r2SCAN+rVV10 gives C12H17Cl3N2Pd (P-1, no. 2) an electrons per atom (filled shells, N 2p) of 3.3, a band centre from the valence band top (filled shells, N 2p) of -4.92 eV, an electrons per atom (filled shells, H 1s) of 0.7, a band centre from the valence band top (filled shells, H 1s) of -5.29 eV, an electrons per atom (filled shells, Pd 4d) of 8.8 and a band centre from the valence band top (filled shells, Pd 4d) of -1.29 eV.
r²SCAN gives Cr2ZrSe4 (C2/m) an electrons per atom (filled shells, Cr 3d) of 4.8, a band centre from the Fermi level (filled shells, Cr 3d) of -2.65 eV, an electrons per atom (filled shells, Zr 4d) of 2.9, an electrons per atom (filled shells, Se 4p) of 4.6 and a band centre from the Fermi level (filled shells, Se 4p) of -4.00 eV.
r²SCAN predicts that Ru6V5As (Immm, no. 71) has an electrons per atom (filled shells, As 4p) of 3.5 and a band centre from the Fermi level (filled shells, As 4p) of -5.73 eV.
r²SCAN gives Zr2AgNaF11 (P-1, no. 2) an electrons per atom (filled shells, Ag 4d) of 9.2, a band centre from the valence band top (filled shells, Ag 4d) of -2.08 eV, an electrons per atom (filled shells, Zr 4d) of 1.5, a band centre from the valence band top (filled shells, Zr 4d) of -4.09 eV, an electrons per atom (filled shells, F 2p) of 5.6 and a band centre from the valence band top (filled shells, F 2p) of -3.01 eV.
r²SCAN predicts that AmAu4 (I4/mmm) has an electrons per atom (filled shells, Am 6d) of 2.1, a band centre from the Fermi level (filled shells, Am 6d) of -3.50 eV, an electrons per atom (filled shells, Am 5f) of 6.7, a band centre from the Fermi level (filled shells, Am 5f) of -0.45 eV, an electrons per atom (filled shells, Au 5d) of 9.7 and a band centre from the Fermi level (filled shells, Au 5d) of -4.29 eV.
r²SCAN predicts that α-cerium trialuminide has an electrons per atom (filled shells, Ce 5d) of 2.6, a band centre from the Fermi level (filled shells, Ce 5d) of -1.91 eV, an electrons per atom (filled shells, Ce 4f) of 1.1, a band centre from the Fermi level (filled shells, Ce 4f) of -0.25 eV, an electrons per atom (filled shells, Al 3p) of 2.0 and a band centre from the Fermi level (filled shells, Al 3p) of -2.75 eV.
r2SCAN+rVV10 predicts that C16H12Cl4N2 (P21/c, no. 14) has an electrons per atom (filled shells, C 2p) of 2.7, a band centre from the valence band top (filled shells, C 2p) of -5.27 eV, an electrons per atom (filled shells, H 1s) of 0.7, a band centre from the valence band top (filled shells, H 1s) of -5.72 eV, an electrons per atom (filled shells, N 2p) of 3.4 and a band centre from the valence band top (filled shells, N 2p) of -3.78 eV.
r2SCAN+rVV10 predicts that PtC8H12S4 (P-1, no. 2) has an electrons per atom (filled shells, Pt 5d) of 8.5, a band centre from the valence band top (filled shells, Pt 5d) of -3.44 eV, an electrons per atom (filled shells, C 2p) of 3.2, an electrons per atom (filled shells, H 1s) of 0.6, a band centre from the valence band top (filled shells, H 1s) of -5.76 eV and an electrons per atom (filled shells, S 3p) of 4.2.